| crystal | symmetry | method | result |
|---|---|---|---|
| hexagonal gallium monophosphide | - | SevenNet-0 (machine-learned potential) | cell volume 83.49 Å³; number of formula units Z 2; volume per atom 20.87 Å³ |
| SmOH | R-3m | SevenNet-l3i5 (machine-learned potential) | volume of the unit cell (hexagonal axes, Z = 6) 249.5 Å³ |
| TlAu(NO2)2 | P-1 | r2SCAN | unit cell volume (8 atoms) 134.9 Å³ |
| LiNaTa2O6 | R3 | SevenNet-0+D3(BJ) (machine-learned potential) | cell volume V (hexagonal axes) 341.1 Å³; number of formula units Z 3 |
| YGe2 | I41/amd | r2SCAN | unit cell volume (Z = 4) 259.6 Å³ |
| InRu<sub>2</sub>Ti | No. 225 | r2SCAN | unit cell volume 246.4 Å³; number of atoms in the cell 16 |
| AlW<sub>2</sub>Si<sub>3</sub> | No. 99 | r2SCAN | unit cell volume 82.92 Å³; number of atoms in the cell 6 |
| ZnIr<sub>2</sub>Ti<sub>2</sub> | No. 127 | PBEsol | unit cell volume (Z = 2) 154.3 Å³ |
| Mg<sub>2</sub>SSe | No. 115 | PET-OMat-S+D3(BJ) (machine-learned potential) | cell volume V 95.97 Å³; number of formula units Z 1 |
| ScTlRb<sub>2</sub>Cl<sub>6</sub> | No. 123 | rev-vdW-DF2 | cell volume V (10 atoms) 326.6 Å³ |
| Hf<sub>12</sub>PbGe<sub>4</sub>C<sub>6</sub>Bi | No. 174 | r2SCAN | unit-cell volume (24 atoms) 397.0 Å³ |
| TiSmO<sub>3</sub>Cl | No. 12 | PBE | cell volume V 381.8 Å³; number of formula units Z 4 |
| bismuth pyrotitanate | No. 227 | r2SCAN | unit cell volume (Z = 8) 1100 Å³; volume per atom 12.50 Å³ |
| Zn4S3Se | P3m1 | PET-OMAD-S (machine-learned potential) | unit cell volume 159.9 Å³; number of atoms in the cell 8 |
| ZrCu<sub>2</sub>RbKTe<sub>4</sub> | No. 3 | HSE06 | unit-cell volume (9 atoms) 289.0 Å³; volume per atom 32.11 Å³ |
| Li<sub>2</sub>SOH<sub>2</sub> | No. 31 | N12 | cell volume V 129.2 Å³; number of atoms in the cell 12 |